Computed values

Calculations on Sr2CmRuO6 (space group P2_1/c, No. 14) with r2SCAN yield a net moment of 4 μB per formula unit and a magnetisation of 0.33 T. Calculations on K2AlF6 (space group P-3m1) (at 20 GPa) with WC yield a density of states within about 0.2 eV of the Fermi level of 1.155 states/eV per atom.